At the SevenNet-0+D3(BJ) (machine-learned potential) level, Pd2Si2TiZr in R3m shows an enthalpy of formation of -0.70 eV per atom.
At the HSEsol level, Eu2O2(SO4) in C2/c shows an enthalpy of formation of -2.57 eV per atom.
At the HSEsol level, L12 TaRh3 in Pm-3m shows an enthalpy of formation of -0.81 eV per atom.
According to r2SCAN+rVV10, Cl6HgKU in P-31c has an enthalpy of formation of -1.80 eV per atom.
At the r²SCAN level, BNb11Si11Ta in Amm2 shows an enthalpy of formation of -0.60 eV per atom.
At the r2SCAN+U level, BO6V3 in Pnma shows an enthalpy of formation of -2.58 eV per atom.
At the HSE level, FeLuO3 orthoferrite shows an enthalpy of formation of -2.72 eV per atom.
According to SOGGA, Sr2Pd4As3Pb in P-4m2 has an enthalpy of formation of -0.69 eV per atom.
At the GGA-PBEsol level, CoLa4Sn in C2/m shows an enthalpy of formation of -0.37 eV per atom.
At the r²SCAN level, CO3Ti3 in P2_1/m shows an enthalpy of formation of -2.55 eV per atom.
According to r²SCAN, AlIrTiZn in F-43m has an enthalpy of formation of -0.74 eV per atom.
According to r²SCAN, CaS2 in I4/mcm has an enthalpy of formation of -1.57 eV per atom.
In experiments on HgTe (F-43m), the formation enthalpy is -33.9 kJ/mol (298 K). According to r²SCAN, coloradoite (HgTe) has an enthalpy of formation of -0.19 eV per atom.
At the PET-MAD-S 1.6 (machine-learned potential) level, CGe2Pb5 in I-42m shows an enthalpy of formation of 0.56 eV per atom.
According to r²SCAN, Ca3Mg5O24Si8 in P1 has an enthalpy of formation of -3.15 eV per atom.
At the r²SCAN level, CaRuSb2Te6 in P2/m shows an enthalpy of formation of -0.48 eV per atom.
At the r²SCAN level, AlCaMg30O32 in P4/mmm shows an enthalpy of formation of -2.92 eV per atom.
According to r2SCAN+D4, C14Cl2F8 in P2_1/c has an enthalpy of formation of -0.57 eV per atom.
According to HSE, Al5As5InSb in Pmm2 has an enthalpy of formation of -0.52 eV per atom.
In experiments on NbS2 (phase not stated), the formation enthalpy is -356 kJ/mol (298.15 K). According to SCAN+rVV10, NbS2 in P6_3/mmc has an enthalpy of formation of -1.23 eV per atom.
According to r2SCAN+rVV10, I12MnZr6 in R-3 has an enthalpy of formation of -1.01 eV per atom.
According to r2SCAN+rVV10, BiK2LaTe4 in P2/m has an enthalpy of formation of -1.23 eV per atom.
At the r²SCAN level, Co8HfZr3 in R3m shows an enthalpy of formation of -0.23 eV per atom.
At the r²SCAN level, H7LaMnNi4 in F-43m shows an enthalpy of formation of -0.25 eV per atom.